At the PET-MAD-S 1.6 (machine-learned potential) level, Sr4PBiO (I4mm) shows a unit-cell volume of 411.5 Å³, a number of atoms in the cell of 14 and a volume per atom of 29.39 Å³.

At the MACE-MPA-0 (machine-learned potential) level, ScMn2Sn2 (I4/mmm) (remark: not the ground state) shows a unit-cell volume (Z = 2) of 198.8 Å³.

According to mBEEF, CdSiSbAs (I212121) has a unit-cell volume (Z = 4) of 430.6 Å³.

According to PBEsol, KLaHfO4 (P4/nmm) has a unit-cell volume of 216.8 Å³, a number of atoms in the cell of 14 and a volume per atom of 15.49 Å³.

According to PET-OMat-S (machine-learned potential), Ti3VO8 (Pm) has a unit-cell volume of 202.9 Å³ and a number of formula units Z of 1.

According to LDA, TiSn3O6 (P4/mmm) has a unit-cell volume (Z = 1) of 122.6 Å³.

At the PET-OMat-S (machine-learned potential) level, Rh3Te2 (R32) shows a unit-cell volume (hexagonal axes) of 307.3 Å³, a number of formula units Z of 3 and a volume per atom of 20.49 Å³.

According to LDA, C6H11I3N2O (P21/c) has a unit-cell volume (92 atoms) of 1158 Å³.

According to PET-MAD-S 1.6 (machine-learned potential), In2GaAl3P6 (Cm) has a unit-cell volume (Z = 2) of 530.9 Å³.

According to PBEsol, TlBiSe2 (R-3m) has a unit-cell volume (hexagonal axes, Z = 3) of 345.5 Å³.

According to r2SCAN+SOC, Ti2Hg (I4/mmm) has a unit-cell volume of 107.5 Å³, a number of formula units Z of 2 and a volume per atom of 17.91 Å³.

At the HSE06 level, Cu9SbAs2S12 (I-42m) shows a unit-cell volume (Z = 2) of 905.8 Å³ and a volume per atom of 18.87 Å³.